Calculated properties

Ta2RuFe3 (No. 194) by DFT-PBEsol => unit cell volume (Z = 2) 155.7 Å³
YBi7In8O24 (No. 1) by r2SCANh => unit cell volume (Z = 1) 552.0 Å³
LaNiRuSn2 (No. 119) by DFT-PBEsol => unit cell volume (Z = 2) 209.9 Å³, volume per atom 20.99 Å³
ZrNbSi4 (No. 22) by PET-OMat-S (machine-learned potential) => unit cell volume 375.6 Å³, number of atoms in the cell 24
PdAuCu2Sn2 (Imma) by DFT-r2SCAN => unit cell volume (Z = 4) 418.9 Å³
La2Ni8SiGe (No. 71) by DFT-r2SCAN => unit cell volume 344.1 Å³, number of formula units Z 2
Ba2CeTa2N6 (No. 139) by r2SCAN+rVV10 => unit cell volume 346.5 Å³, number of formula units Z 2
Rb2Zn3SiAs4 (No. 21) by r2SCAN+rVV10 => unit cell volume 475.8 Å³, number of formula units Z 2